Calculated properties

With r2SCAN+rVV10, harmonic, we obtain for hexagonal WSi2N4 (P-6m2, No. 187) a high-to-low edge ratio of the lowest-lying vibrational band gap at the r2SCAN level (1 if no gap opens) of 1.11, a zero-point energy (ZPE) calculated with r2SCAN of 107.6 meV/atom and a DFT (r2SCAN) vibrational entropy at T = 298 K of 70.0 J/(mol K).
Experiment gives TaN (ε, hexagonal, P-62m) a heat capacity of 41 J/(mol K). With DFT (r2SCAN), we obtain for WC-type tantalum mononitride (TaN) an isochoric molar heat capacity at 50 K of 3.4 J/(mol K), an isochoric molar heat capacity at 100 K of 13.6 J/(mol K), an isochoric molar heat capacity at 200 K of 28.4 J/(mol K), an isochoric molar heat capacity at 298 K of 37.0 J/(mol K), an isochoric molar heat capacity at 600 K of 46.0 J/(mol K) and an isochoric molar heat capacity at 1000 K of 48.4 J/(mol K).
Calculations on cubic Zr2MoCu (Fm-3m, No. 225) with DFT (r2SCAN) yield an E above hull of 79 meV/atom, a cohesive energy per atom of 5.29 eV atom⁻¹, an electronic density of states at the Fermi level N(EF) of 0.69 per eV per atom, a band value of the electronic specific heat coefficient of 6.48 mJ/(mol K²) and a density ρ of 7.92 g/cm^3.
With DFT (r2SCAN), we obtain for the compound NiAl a relative volume change upon formation from the pure elements of -11.2 %, a ΔHf of -130.6 kJ/mol, a ΔE vs. competing phases of -11.0 kJ/mol, an elastic modulus of 219 GPa, a K of 177 GPa and an isotropic shear modulus G of 85 GPa.
Calculations on monoclinic Ca2LaHfAs4 (P2/m, No. 10) with r2SCAN+rVV10 yield an E above hull of 108 meV/atom, a cohesive energy per atom of 4.81 eV atom⁻¹, an electronic density of states at the Fermi level N(EF) of 0.50 per eV per atom, a band value of the electronic specific heat coefficient of 9.44 mJ/(mol K²), a density ρ of 5.73 g/cm^3 and a ΔEf with SOC of -1.360 eV atom⁻¹.
Calculations on hexagonal BaNi (P63/mmc, No. 194) (constrained to the BaPt lattice) with PBEsol+DMFT yield a linear specific heat coefficient γ of 1.610 mJ/(mol K²).
With DFT (r2SCAN), we obtain for tetragonal Ti2InSn (P4/mmm, No. 123) an E above hull of 76 meV/atom, a cohesive energy per atom of 4.02 eV atom⁻¹, an electronic density of states at the Fermi level N(EF) of 0.48 per eV per atom, a band value of the electronic specific heat coefficient of 4.48 mJ/(mol K²), a density ρ of 7.08 g/cm^3 and a ΔEf with SOC of -0.267 eV atom⁻¹.
Calculations on SrRuPF (P4/nmm) with PBEsol+DMFT yield a linear specific heat coefficient γ of 3.352 mJ/(mol K²).
With DFT (r2SCAN), we obtain for tetragonal LaScHfPt2 (I-4m2, No. 119) an E above hull of 52 meV/atom, a cohesive energy per atom of 6.19 eV atom⁻¹, an electronic density of states at the Fermi level N(EF) of 0.79 per eV per atom, a band value of the electronic specific heat coefficient of 9.30 mJ/(mol K²), a density ρ of 10.91 g/cm^3 and a ΔEf with SOC of -1.057 eV atom⁻¹.
With PBEsol+DMFT, we obtain for cubic ordered NiSn1.25Ge0.75 (P-43m, No. 215) a linear specific heat coefficient γ of 2.259 mJ/(mol K²).
Calculations on tetragonal V5Mo4Zn (P4/mmm, No. 123) with DFT (r2SCAN) yield an E above hull of 34 meV/atom, a cohesive energy per atom of 4.83 eV atom⁻¹, an electronic density of states at the Fermi level N(EF) of 0.68 per eV per atom, a band value of the electronic specific heat coefficient of 15.9 mJ/(mol K²) and a density ρ of 8.22 g/cm^3.
With r2SCAN+rVV10, we obtain for Bi2O3–Ga2O3–PbO glass (61.8 mol% Bi2O3, 20 mol% Ga2O3, 18.2 mol% PbO) (remark: a learned potential made the glass) a phonon contribution to the entropy at room temperature of 3.42 k_B per atom and a ZPE of 52.3 meV/atom.